Computed values

Compound & Symmetry & System & Theory & Frequency below which heat is carried (50%) [cm-1] & Frequency below which heat is carried (90%) [cm-1] \\
\hline
UAgCsTe3 & Cmcm & at 300 K & r²SCAN+rVV10 & 29 & 73 \\
Fe3Sr2O3S2 & Pbam & at 300 K & r2SCAN & 72 & 264 \\
K2SnO6H6 & R-3 & at 300 K & r2SCAN & 52 & 130 \\
Ga2CuAsSe2 & I-4m2 & at 300 K & r2SCAN & 38 & 93 \\
NbAgRb2S4 & Fddd & at 300 K & r²SCAN+rVV10 & 29 & 113 \\
Sn2Ni2BaO7 & I4/mmm & at 600 K & r²SCAN+U & 88 & 269 \\
BaAlSi4O3N5 & Cmc21 & at 300 K & r2SCAN & 258 & 583 \\
PtAc2RaO5 & P4/mbm & at 300 K & r2SCAN & 61 & 252 \\
MnSnP2O8 & P21/m & at 600 K & r²SCAN+U & 53 & 157 \\
ZnBaOS & Cmcm & at 300 K & r2SCAN & 48 & 167 \\
Zn2SiS4 & I-42m & at 300 K & r2SCAN & 48 & 79 \\
Al2(Se2O5)(SeO3)2 & Pc & at 300 K & r2SCAN & 43 & 134 \\
TaScSi2O8 & I-4m2 & at 600 K & r2SCAN & 94 & 345 \\
ordered AgInSe0.5S1.5 & C2 & at 300 K & r²SCAN+rVV10 & 35 & 93 \\
orthorhombic V2O5 & Pmmn & at 300 K & r²SCAN+rVV10 & 91 & 361 \\
WSeS & P-3m1 & at 300 K & r²SCAN+rVV10 & 93 & 133 \\
Mg2GeS4 & I-42m & at 600 K & r2SCAN & 52 & 155 \\
SrBiO5As & P-1 & at 600 K & r2SCAN & 40 & 262 \\
Rb2Nb3Cl9 & C2/m & at 600 K & r²SCAN+rVV10 & 20 & 72 \\
MgCuAs2O7 & P21/c & at 300 K & r2SCAN & 48 & 198 \\
double perovskite ScBa2SbO6 & - & at 300 K & r2SCAN & 69 & 230 \\
VIn2ScO6 & R3 & at 600 K & r²SCAN+U & 69 & 221 \\
ZnSeO3 & P21/c & at 300 K & r2SCAN & 41 & 141 \\
AlBa4SbO8 & Cmmm & at 600 K & r2SCAN & 53 & 313 \\